At the DFT-PBEsol level, AcLiSbH in P3m1, #156 shows a volume of the unit cell (4 atoms) of 81.02 Å³ and a volume per atom of 20.26 Å³.
At the PET-MAD-S 1.6 (machine-learned potential) level, Au4AsF in P-43m, #215 shows a cell volume V of 143.7 Å³ and a number of formula units Z of 1.
According to PET-MAD-S 1.6 (machine-learned potential), SiGe in I-4m2, #119 has a volume of the unit cell of 67.65 Å³ and a number of formula units Z of 2.
According to DFT-PBEsol, WSnO5 in Pm, #6 has a cell volume of 95.52 Å³, a number of formula units Z of 1 and a volume per atom of 13.65 Å³.
According to r2SCAN+rVV10, ammonium azide ((NH4)(N3)) in Pmna, #53 has a unit cell volume of 278.4 Å³ and a number of formula units Z of 4.
According to DFT-PBEsol, BaCa3Si8 in R32 has a conventional cell volume (hexagonal axes) of 789.8 Å³ and a number of formula units Z of 3.
At the MS2 level, PdSrSe in I4_1md, #109 shows a volume of the conventional unit cell of 281.2 Å³ and a number of formula units Z of 4.
At the PET-OMAD-S (machine-learned potential) level, In5CuNi2 in Imm2, #44 shows a cell volume V of 309.0 Å³, a number of formula units Z of 2 and a volume per atom of 19.31 Å³.
At the r2SCAN+SOC level, Mo2ZrN3 in P-6m2, #187 shows a unit cell volume (Z = 2) of 127.7 Å³.
At the DFT-PBE level, CsCl-type CoFe shows a unit cell volume of 22.94 Å³ and a number of formula units Z of 1.
At the DFT (r2SCAN) level, Mo2NiRh6 in C2/m shows a unit cell volume (Z = 2) of 246.8 Å³ and a volume per atom of 13.71 Å³.
At the HSE06+D3 level, CaAgBi in P63mc shows a unit cell volume (6 atoms) of 148.7 Å³.
According to SevenNet-l3i5 (machine-learned potential), SnSiO4 in Cmmm has a cell volume V (12 atoms) of 121.8 Å³.
At the DFT (r2SCAN) level, Zn8CrTa7O28 in P1 shows a conventional cell volume (Z = 1) of 540.3 Å³.
According to DFT-PBEsol, Ga3Cd3SbSi2O14 in P321, #150 has a unit cell volume of 276.2 Å³, a number of atoms in the cell of 23 and a volume per atom of 12.01 Å³.
According to DFT (r2SCAN), RhNi5Ti2 in Pbam, #55 has a cell volume (16 atoms) of 189.6 Å³ and a volume per atom of 11.85 Å³.
At the GFN1-xTB (tight binding) level, Cu7Cd in Fm-3m shows a conventional cell volume (32 atoms) of 464.1 Å³ and a volume per atom of 14.50 Å³.
At the DFT-PBE level, CsFeO4Se in P2_1, #4 shows a unit-cell volume of 327.2 Å³ and a number of atoms in the cell of 14.
According to DFT (r2SCAN), Cs2GdInO4 in P21 has a unit cell volume of 364.8 Å³ and a number of atoms in the cell of 16.
According to MACE-MPA-0 (machine-learned potential), D019 Co3Mo has a conventional cell volume (Z = 2) of 92.59 Å³.
According to DFT-PBE, Zn2MgS2Se in P3m1, #156 has a unit-cell volume of 133.5 Å³, a number of atoms in the cell of 6 and a volume per atom of 22.25 Å³.
According to PET-OMat-S (machine-learned potential), Zn2RuY in I4/mmm, #139 has a unit-cell volume (8 atoms) of 137.4 Å³.
At the DFT-PBE level, HfTaC2 in Pm shows a unit cell volume (12 atoms) of 141.8 Å³.
According to r2SCAN+rVV10, Sn4SrCs2Se10 in P1, #1 has a volume of the unit cell (17 atoms) of 587.2 Å³.
At the DFT-PBEsol level, Ni2PdCoGe4 in Pm, #6 shows a unit cell volume of 109.1 Å³ and a number of formula units Z of 1.
At the DFT (r2SCAN) level, MgIr8Al7 in Pm-3m shows a volume of the conventional unit cell of 215.8 Å³ and a number of formula units Z of 1.
At the hybrid DFT (HSE06) level, SnIrRuMg in F-43m, #216 shows a cell volume V (Z = 4) of 246.5 Å³ and a volume per atom of 15.40 Å³.
At the DFT (r2SCAN) level, SnAuLa in F-43m, #216 shows a conventional cell volume (Z = 4) of 338.3 Å³.
According to DFT-PBEsol, RbScTe2 in R-3m has a conventional cell volume (hexagonal axes, Z = 3) of 393.8 Å³ and a volume per atom of 32.82 Å³.
According to MACE-MPA-0 (machine-learned potential), SnHfZn2O6 in P2_1/c, #14 has a unit cell volume of 230.0 Å³, a number of formula units Z of 2 and a volume per atom of 11.50 Å³.
At the DFT-PBEsol level, vanadium digermanide (VGe2) in Fddd, #70 shows a unit cell volume (24 atoms) of 344.3 Å³ and a volume per atom of 14.35 Å³.
According to DFT (r2SCAN), La4O7Se3 in P-1, #2 has a unit cell volume of 518.0 Å³ and a number of formula units Z of 2.